Computed values

compound; symmetry; theory; remark; result
ZrZn7; Fm-3m; PET-MAD-S 1.6 (machine-learned potential); -; volume of the unit cell (32 atoms) 516.0 Å³
Ru2Ni3PtAl6; P4/mmm; PBEsol; -; volume of the unit cell (12 atoms) 152.4 Å³
Co2ZrGe2; Fmmm; PET-OMat-S (machine-learned potential); -; volume of the unit cell (Z = 4) 294.6 Å³
La2S5; P42/mnm; r2SCAN+rVV10; -; "volume of the unit cell 370.6 Å³; number of formula units Z 2; volume per atom 26.47 Å³"
AuSiP; R3m; r2SCAN; -; "volume of the unit cell (hexagonal axes) 182.9 Å³; number of atoms in the cell 9; volume per atom 20.32 Å³"
Sr3MgO4; Pm-3m; PBEsol; -; "volume of the unit cell 124.0 Å³; number of formula units Z 1"
Ti2Ir4Ni2B; I4/mmm; PBEsol; -; "volume of the unit cell (Z = 2) 229.1 Å³; volume per atom 12.73 Å³"
MnRhPtGa; F-43m; r2SCAN; -; volume of the unit cell (16 atoms) 227.1 Å³
Ti3SnC2 MAX phase; P6_3/mmc; r2SCAN; -; volume of the unit cell (Z = 2) 159.2 Å³
LaCuO; P4/nmm; PBEsol; -; volume of the unit cell (6 atoms) 115.0 Å³
NdTe2; P4/nmm; revPBE; -; volume of the unit cell (6 atoms) 191.0 Å³
CaPd3; P6_3/mmc; r2SCAN; -; "volume of the unit cell 138.4 Å³; number of atoms in the cell 8; volume per atom 17.30 Å³"
PdCu2Al3; P4/mmm; PBEsol; -; "volume of the unit cell (6 atoms) 79.85 Å³; volume per atom 13.31 Å³"
InGa4P2As3; R3m; PBEsol; -; "volume of the unit cell (hexagonal axes) 680.0 Å³; number of formula units Z 3"
In8Al; I4/mmm; r2SCAN; -; "volume of the unit cell 454.5 Å³; number of atoms in the cell 18"
Fr3MnF6; I4/mmm; r2SCAN+U; -; volume of the unit cell (20 atoms) 447.0 Å³
NpRh2Ge2; I4/mmm; PBE; -; "volume of the unit cell (10 atoms) 179.1 Å³; volume per atom 17.91 Å³"
Ba2MgS2Cl2; I4/mmm; PET-OMAD-S (machine-learned potential); -; volume of the unit cell (Z = 2) 378.1 Å³
ordered Nb3Al0.5Ga0.5; Pm-3; r2SCAN; -; "volume of the unit cell 138.0 Å³; number of atoms in the cell 8"
tetragonal Ni3P; -; BEEF-vdW; -; "volume of the unit cell 356.5 Å³; number of atoms in the cell 32"
Th2BeSiC; P2_1/m; r2SCAN; -; "volume of the unit cell 197.0 Å³; number of formula units Z 2"
Na3Pb2NbS6; C2/m; r2SCAN; -; volume of the unit cell (24 atoms) 548.9 Å³
In2ZrF6; I4_1; PBE; -; volume of the unit cell (Z = 4) 1090 Å³
Nb4Te3; R-3m; optB88-vdW; -; "volume of the unit cell (hexagonal axes, 21 atoms) 470.3 Å³; volume per atom 22.40 Å³"
Ti3Co2Cu2Sb4; P-4m2; r2SCAN; -; "volume of the unit cell 203.7 Å³; number of atoms in the cell 11; volume per atom 18.52 Å³"
BaPr2In2O7; P4_2/mnm; r2SCAN; -; "volume of the unit cell 725.8 Å³; number of atoms in the cell 48; volume per atom 15.12 Å³"
Ni2Ta4S7O5; Amm2; HSE12; doubtful; volume of the unit cell (36 atoms) 697.1 Å³
MgYScPd3; I4/mmm; PBEsol; -; "volume of the unit cell 432.5 Å³; number of atoms in the cell 24"
Mg4In5; I4/mmm; r2SCAN; -; "volume of the unit cell 422.6 Å³; number of atoms in the cell 18; volume per atom 23.48 Å³"
LuHf4N5; R-3m; r2SCAN; -; volume of the unit cell (hexagonal axes, 30 atoms) 355.5 Å³
ZrSe2; P6_3/mmc; PBE+D3(BJ); -; "volume of the unit cell 146.5 Å³; number of atoms in the cell 6"
elpasolite-type Cs2AgInF6; -; r2SCAN; -; volume of the unit cell (40 atoms) 742.4 Å³